DFT results

| Compound | Space group | Functional | Remark | Result |
|---|---|---|---|---|
| SiGe5O12 | P1 | r²SCAN | - | unit cell volume 238.4 Å³; number of atoms in the cell 18; volume per atom 13.25 Å³ |
| La4Ti2MgZnN2 | I4/mmm | HSE06 | - | unit cell volume 463.9 Å³; number of formula units Z 2 |
| AuCuSr4 | P4/mmm | PET-OMat-S (machine-learned potential) | - | unit cell volume (Z = 1) 226.8 Å³ |
| MnTe | P63/mmc | SevenNet-l3i5 (machine-learned potential) | doubtful: it relaxed to a cell whose proportions differ from the given one's by over 8% | unit cell volume (Z = 2) 91.30 Å³ |
| ordered In0.6Ga0.4P0.4As0.6 | R3m | r2SCAN+rVV10 | - | unit cell volume (hexagonal axes) 744.8 Å³; number of atoms in the cell 30; volume per atom 24.83 Å³ |
| Fe3Co3Ni2 | Immm | r²SCAN | - | unit cell volume 179.4 Å³; number of formula units Z 2 |
| Mo4W8V | R-3m | PET-OMAD-S (machine-learned potential) | - | unit cell volume (hexagonal axes, 39 atoms) 600.0 Å³; volume per atom 15.39 Å³ |
| Ta2CaSrO6 | P4/mmm | PBE | - | unit cell volume 132.1 Å³; number of formula units Z 1 |
| BaPbSn2Te4 | P2/m | r2SCAN+rVV10 | - | unit cell volume 282.4 Å³; number of atoms in the cell 8 |
| ZrO5Se | C2/c | r²SCAN | - | unit cell volume 415.2 Å³; number of atoms in the cell 28 |
| K2Cu2TiSe4 | C222 | SevenNet-l3i5+D3(BJ) (machine-learned potential) | - | unit cell volume 417.4 Å³; number of atoms in the cell 18; volume per atom 23.19 Å³ |
| CsXeF7 (cesium heptafluoroxenate) | P213 | r²SCAN | - | unit cell volume (Z = 4) 619.2 Å³ |
| Nb2TaN3 | P63/mmc | MACE-MPA-0 (machine-learned potential) | - | unit cell volume 130.2 Å³; number of atoms in the cell 12 |
| AgGeF5 | I-4 | r2SCAN+rVV10 | - | unit cell volume 193.5 Å³; number of atoms in the cell 14 |
| TiNiLi2O4 | I-4m2 | r2SCAN+U | - | unit cell volume (Z = 2) 140.0 Å³ |
| In3AuTi4 | P4/mmm | PBEsol | - | unit cell volume (8 atoms) 143.2 Å³; volume per atom 17.90 Å³ |